KAgHfS3 (P21/m) by r2SCAN meta-GGA → V_zz(Hf) -11.4 ×10²¹ V/m², EFG asymmetry parameter η at the Hf site 0.80, magnitude of the Hf quadrupole coupling constant 925 MHz, highest Hf NQR frequency 185 MHz
TlAgZrCl6 (P-31c) by r2SCAN+rVV10 → V_zz(Tl) 0.60 ×10²¹ V/m², EFG asymmetry parameter η at the Tl site 0.00, V_zz(Ag) 1.15 ×10²¹ V/m², EFG asymmetry parameter η at the Ag site 0.00, V_zz(Zr) -0.81 ×10²¹ V/m², EFG asymmetry parameter η at the Zr site 0.00
Cu2MnCl5 (Cm) by r2SCAN+U+rVV10 → V_zz(Cu) -7.21 ×10²¹ V/m², EFG asymmetry parameter η at the Cu site 0.39, magnitude of the Cu quadrupole coupling constant 38.3 MHz, highest Cu NQR frequency 19.7 MHz, V_zz(Mn) -2.28 ×10²¹ V/m², EFG asymmetry parameter η at the Mn site 0.25
PrCo9Si4 (I4/mcm) by r2SCAN meta-GGA → V_zz(Si) -1.87 ×10²¹ V/m², EFG asymmetry parameter η at the Si site 0.47
BiSe2 (C2/m) by r2SCAN+rVV10 → V_zz(Bi) -26.4 ×10²¹ V/m², EFG asymmetry parameter η at the Bi site 0.27, magnitude of the Bi quadrupole coupling constant 270 MHz, highest Bi NQR frequency 44.7 MHz
CaLa2IrO6 (P21/c) by r2SCAN meta-GGA → V_zz(Ca) 1.46 ×10²¹ V/m², EFG asymmetry parameter η at the Ca site 0.99, magnitude of the Ca quadrupole coupling constant 1.44 MHz, highest Ca NQR frequency 0.276 MHz, V_zz(La) -11.3 ×10²¹ V/m², EFG asymmetry parameter η at the La site 0.29
Na2ZnPt2O6 (C2/m) by r2SCAN meta-GGA → V_zz(Na) -0.59 ×10²¹ V/m², EFG asymmetry parameter η at the Na site 0.04, magnitude of the Na quadrupole coupling constant 1.48 MHz, highest Na NQR frequency 0.739 MHz, V_zz(Zn) 4.59 ×10²¹ V/m², EFG asymmetry parameter η at the Zn site 0.69
Nb3Ge (I-4) by r2SCAN meta-GGA → V_zz(Ge) 6.17 ×10²¹ V/m², EFG asymmetry parameter η at the Ge site 0.40, magnitude of the Ge quadrupole coupling constant 29.2 MHz, highest Ge NQR frequency 4.81 MHz
ScCu4Zn4 (I4/mmm) by r2SCAN meta-GGA → V_zz(Sc) -2.40 ×10²¹ V/m², EFG asymmetry parameter η at the Sc site 0.00, magnitude of the Sc quadrupole coupling constant 12.8 MHz, highest Sc NQR frequency 2.73 MHz, V_zz(Cu) -1.56 ×10²¹ V/m², EFG asymmetry parameter η at the Cu site 0.27
FrLiMgPo2 (I-4m2) by r2SCAN+rVV10 → V_zz(Mg) 0.35 ×10²¹ V/m², EFG asymmetry parameter η at the Mg site 0.00, magnitude of the Mg quadrupole coupling constant 1.67 MHz, highest Mg NQR frequency 0.501 MHz, V_zz(Po) -23.6 ×10²¹ V/m², EFG asymmetry parameter η at the Po site 0.75
C19H10AuClF4NPS (P-1) by r2SCAN+rVV10 → V_zz(N) -8.54 ×10²¹ V/m², magnitude of the N quadrupole coupling constant 4.22 MHz, highest N NQR frequency 3.24 MHz, V_zz(P) -6.42 ×10²¹ V/m², EFG asymmetry parameter η at the P site 0.68
Mn2Co2NiRhGa2 (P-4m2) by r2SCAN meta-GGA → V_zz(Mn) 1.22 ×10²¹ V/m², EFG asymmetry parameter η at the Mn site 0.97, magnitude of the Mn quadrupole coupling constant 9.72 MHz, highest Mn NQR frequency 2.58 MHz, V_zz(Ni) 0.12 ×10²¹ V/m², EFG asymmetry parameter η at the Ni site 0.00